Computed values

At the DFT (PBEsol) level, V2Ta4C3N3 (P3m1) shows a lowest Γ-point phonon frequency excluding acoustic modes (imaginary reported as negative) of 62.10 1/cm.